Simulation summary

Within HSE06 hybrid DFT, the (100) surface of NiNb2O6 (Pbcn) (ending in O over Nb, from the bulk band edges) is found to have a surface EA of 6.8 eV.
Within r2SCAN meta-GGA, a Li1 Nb1 O2(01-111) slab (R3m) (O termination above Li, from the bulk band edges) is found to have a surface EA of 1.4 eV.
a Ba2 Ca1 F2 O2(1 0 1) slab (I4/mmm) (CaO termination above F, from the bulk band edges) was studied in HSE06 hybrid DFT, where its surface EA equals 0.3 eV.
Within r2SCAN meta-GGA, the (1 2 0) surface of Wadsley–Roth Nb9O21(PO4) (I-4) (O termination above O, O, O and O, from the bulk band edges) is found to have a surface EA of 5.5 eV.
a Cr1 F4(1 0 0) slab (C2/c) (F termination above F and CrF, from the bulk band edges) was studied in r2SCAN+U+rVV10, where its surface EA equals 8.1 eV.
Within GGA-PBEsol, the As_Se defect (site 3 of 3) in a sheet of In4 S1 Se3 (substitution level 1/12) (remark: doubtful) is found to have an EA of 5.6 eV.
The (001) surface of orthorhombic Y2TiO5 (Pnma) (ending in O over Y, from the bulk band edges) was studied in r2SCAN meta-GGA, where its surface EA equals 2.2 eV.
Within r2SCAN meta-GGA, an As4 K1 N3 O6(10-10) slab (P6/mmm) (half a layer of O termination above 2 As, from the bulk band edges) is found to have a surface EA of 1.8 eV.